Computed values

PBEsol predicts that La2MnPd3P4 (P-4m2) (remark: not the ground state) has a magnetic moment of 3.41 μB per formula unit.
r2SCAN+rVV10 predicts that Li2MgSiTe3Se (#8) has a magnetic moment of 0.00 μB per formula unit.
HSE12 gives hexagonal Y$_6$FeBi$_2$ (P$\bar{6}$2m) a magnetic moment of 0.85 μB per formula unit.
r2SCAN+rVV10 gives monoclinic AsN$_9$ (P2$_1$/c) a magnetic moment of 0.00 μB per formula unit.
r²SCAN predicts that orthorhombic YMnGa$_2$ (Cmcm) has a magnetic moment of 3.4 μB per formula unit.
r²SCAN gives rhombohedral BaThAt$_6$ (R3) a magnetic moment of 0.00 μB per formula unit.
WC predicts that orthorhombic Mg$_2$Mn$_2$Te$_3$Se (Fmm2) (remark: not the ground state) has a magnetic moment of 10.0 μB per formula unit.
r2SCAN+rVV10 gives Hg9Cd9Zn2Te4S16 (P-4) a magnetic moment of 0.00 μB per formula unit.
r²SCAN gives rhombohedral LuPaO$_4$ (R$\bar{3}$m) a magnetic moment of 0.00 μB per formula unit.
r2SCAN+rVV10 gives rhombohedral AgBiP$_2$Se$_6$ (R3) a magnetic moment of 0.00 μB per formula unit.
r²SCAN predicts that delafossite SmCuO$_2$ (remark: 4f moments left out) has a magnetic moment of 0.00 μB per formula unit.
r2SCAN+rVV10 gives trigonal MgBe$_2$P$_2$ (P$\bar{3}$m1) a magnetic moment of 0.00 μB per formula unit.
r²SCAN predicts that tetragonal CrNiAg$_2$ (P4mm) (remark: the magnetic order is undecided) has a magnetic moment of 0.6 μB per formula unit.
WC predicts that MnRu3 (Pmmm) (remark: another spin order may be lower) has a magnetic moment of 1.71 μB per formula unit.
r²SCAN gives orthorhombic K$_4$RuSb$_3$F$_{24}$ (Pmmm) (remark: the magnetic order is undecided) a magnetic moment of 3.00 μB per formula unit.
r²SCAN gives CuFeIO6 (Pc) a magnetic moment of 0.00 μB per formula unit.
r²SCAN gives K2FeNiCl6 (C2) (remark: another spin order may be lower) a magnetic moment of 6.0 μB per formula unit.
r²SCAN gives tetragonal Co$_3$Ni$_2$Zn (P4/mmm) a magnetic moment of 0.00 μB per formula unit.
SCAN0 gives NaGdO2 (R-3m) (remark: other calculations of this phase find no net moment) a magnetic moment of 7.0 μB per formula unit.
r2SCAN+rVV10 gives rhombohedral Gd$_6$WO$_{12}$ (R$\bar{3}$) a magnetic moment of 0.00 μB per formula unit.
HSEsol gives monoclinic Cs$_4$IrS$_4$ (C2/m) (remark: not the ground state) a magnetic moment of 3.00 μB per formula unit.
r²SCAN predicts that tetragonal NiCuAl$_2$ (P4/mmm) has a magnetic moment of 0.00 μB per formula unit.
PBE0 gives hexagonal BaPbHgF$_6$ (P$\bar{6}$) a magnetic moment of 0.00 μB per formula unit.
r²SCAN predicts that monoclinic AuGaSiO$_5$ (C2/m) has a magnetic moment of 0.00 μB per formula unit.